Crystal & Symmetry & Functional & Result \\
\hline
SbO(AsO$_4$) & No. 19 & r2SCAN meta-GGA & mean on site force constant (Sb) 604 N/m; mean on site force constant (As) 767 N/m; mean on site force constant (O) 287 N/m \\
Ti$_2$Pt$_2$AlSb & No. 122 & r2SCAN meta-GGA & mean on site force constant (Ti) 174 N/m; mean on site force constant (Pt) 199 N/m; mean on site force constant (Al) 136 N/m; mean on site force constant (Sb) 188 N/m \\
TiFeRuGe & No. 216 & r2SCAN meta-GGA & mean on site force constant (Ti) 214 N/m; mean on site force constant (Fe) 183 N/m; mean on site force constant (Ru) 271 N/m; mean on site force constant (Ge) 183 N/m \\
Ni3Sn4 & C2/m & r2SCAN meta-GGA & mean on site force constant (Ni) 107 N/m; mean on site force constant (Sn) 119 N/m \\
CoCrSe$_2$ & No. 25 & r2SCAN+rVV10 & mean on site force constant (Co) 121 N/m; mean on site force constant (Cr) 181 N/m; mean on site force constant (Se) 131 N/m \\
ScCr$_6$Ge$_6$ & No. 38 & r2SCAN meta-GGA & mean on site force constant (Sc) 85 N/m; mean on site force constant (Cr) 157 N/m; mean on site force constant (Ge) 129 N/m \\
Y4Al2O9 & P21/c & r2SCAN meta-GGA & mean on site force constant (Y) 224 N/m; mean on site force constant (Al) 482 N/m; mean on site force constant (O) 221 N/m \\
MgMn$_2$(BO$_3$)$_2$ & No. 148 & r2SCAN+U & mean on site force constant (Mg) 165 N/m; mean on site force constant (Mn) 144 N/m; mean on site force constant (B) 605 N/m; mean on site force constant (O) 315 N/m \\
Nb$_3$Ga$_2$ & No. 127 & r2SCAN meta-GGA & mean on site force constant (Nb) 202 N/m; mean on site force constant (Ga) 203 N/m \\
Cr2ZrO8 & Pmn21 & r2SCAN meta-GGA & mean on site force constant (Cr) 994 N/m; mean on site force constant (Zr) 305 N/m; mean on site force constant (O) 269 N/m \\
SrCaCo(PO$_4$)$_2$ & No. 2 & r2SCAN+U & mean on site force constant (Sr) 98 N/m; mean on site force constant (Ca) 159 N/m; mean on site force constant (Co) 170 N/m; mean on site force constant (P) 997 N/m; mean on site force constant (O) 325 N/m \\
K$_2$MnSe$_2$ & No. 72 & r2SCAN+rVV10 & mean on site force constant (K) 31 N/m; mean on site force constant (Mn) 109 N/m; mean on site force constant (Se) 82 N/m \\
CaCu$_2$O$_4$ & No. 88 & r2SCAN meta-GGA & mean on site force constant (Ca) 120 N/m; mean on site force constant (Cu) 409 N/m; mean on site force constant (O) 226 N/m \\
body-centered cubic elemental barium & - & r2SCAN meta-GGA & mean on site force constant (Ba) 22 N/m \\
Na$_2$ZnPt$_2$O$_6$ & No. 12 & r2SCAN meta-GGA & mean on site force constant (Na) 55 N/m; mean on site force constant (Zn) 149 N/m; mean on site force constant (Pt) 684 N/m; mean on site force constant (O) 225 N/m \\
Mg4B6O12S & I-43m & r2SCAN meta-GGA & mean on site force constant (Mg) 192 N/m; mean on site force constant (B) 493 N/m; mean on site force constant (O) 403 N/m; mean on site force constant (S) 152 N/m \\